First-principles data

With rigid-ion Morse (force field), we obtain for ilmenite magnesium metastannate a cell volume (hexagonal axes, 30 atoms) of 343.6 Å³ and a volume per atom of 11.45 Å³.

With DFT-PBEsol, we obtain for orthorhombic Bi1 Li9 Sb2 (space group #71) a cell volume (Z = 2) of 420.0 Å³.

With SevenNet-0 (machine-learned potential), we obtain for rhombohedral Ca1 O6 Te1 Zn2 (space group #146) a cell volume (hexagonal axes, Z = 3) of 368.0 Å³ and a volume per atom of 12.27 Å³.

With hybrid DFT (HSE06), we obtain for orthorhombic C4 N6 (space group #64) a cell volume of 728.8 Å³ and a number of atoms in the cell of 40.

Calculations on monoclinic Au1 Li5 O4 (space group #12) with MACE-MPA-0+D3(BJ) (machine-learned potential) yield a cell volume (Z = 2) of 205.0 Å³.

Calculations on tetragonal Al2 Co4 Mo1 Ta1 (space group #123) with MACE-MPA-0 (machine-learned potential) yield a cell volume of 102.4 Å³, a number of atoms in the cell of 8 and a volume per atom of 12.79 Å³.

With Stillinger-Weber (force field), we obtain for monoclinic Hg4 S1 Se3 Te2 Zn2 (space group #8) a cell volume of 1310 Å³ and a number of formula units Z of 4.

Calculations on CsVF3 (space group Pm-3m) with DFT-PBEsol yield a cell volume of 75.81 Å³ and a number of formula units Z of 1.

Calculations on tetragonal Ga2 P4 Si1 Zn1 (space group #121) with DFT (r2SCAN) yield a cell volume of 313.2 Å³ and a number of formula units Z of 2.

With DFT (r2SCAN), we obtain for triclinic Cu1 Lu3 O6 (space group #2) a cell volume (Z = 1) of 122.9 Å³.

With DFT-PBE, we obtain for AlB2-type hafnium diboride (space group #191) a cell volume of 29.88 Å³ and a number of atoms in the cell of 3.

Calculations on orthorhombic Cs₂SnO₃ (cesium stannate) (space group #63) with DFT (r2SCAN) yield a cell volume of 513.1 Å³, a number of atoms in the cell of 24 and a volume per atom of 21.38 Å³.

With revPBE+D3, we obtain for m-zirconium(IV) oxide a cell volume of 140.6 Å³, a number of formula units Z of 4 and a volume per atom of 11.72 Å³.

With DFT-PBEsol, we obtain for tetragonal Mo2 Nb1 Ta3 (space group #123) a cell volume of 100.3 Å³ and a number of formula units Z of 1.

With EAM (force field), we obtain for dhcp copper a cell volume (4 atoms) of 48.18 Å³.

With PET-MAD-S 1.6 (machine-learned potential), we obtain for orthorhombic Al1 Mg3 Pd1 (space group #59) a cell volume (10 atoms) of 191.4 Å³.

With r2SCAN+rVV10, we obtain for wurtzite-derived zinc antimony nitride (space group #36) a cell volume of 307.0 Å³ and a number of atoms in the cell of 24.

Calculations on tetragonal Au1 K1 Po1 (space group #119) with r2SCAN+rVV10 yield a cell volume of 393.6 Å³ and a number of atoms in the cell of 12.

Calculations on monoclinic Cr1 Hf3 N5 (space group #12) with DFT (r2SCAN) yield a cell volume of 403.2 Å³ and a number of atoms in the cell of 36.

With DFT (r2SCAN), we obtain for orthorhombic Ba2 Ga6 O11 (space group #58) a cell volume (76 atoms) of 1032 Å³ and a volume per atom of 13.58 Å³.

Calculations on CaHfCu4Al2 (space group P-6m2) with MACE-MPA-0 (machine-learned potential) yield a cell volume (8 atoms) of 134.7 Å³.

With DFT (r2SCAN), we obtain for La3Pd7Cu2 (space group R-3m) a cell volume (hexagonal axes, 36 atoms) of 670.3 Å³.

With PBEsol+D3, we obtain for orthorhombic Al1 As2 Ga1 (space group #31) a cell volume of 181.0 Å³, a number of formula units Z of 2 and a volume per atom of 22.63 Å³.

Calculations on NiAuSn4 (space group P4/mmm) with OFR2 yield a cell volume of 133.7 Å³ and a number of atoms in the cell of 6.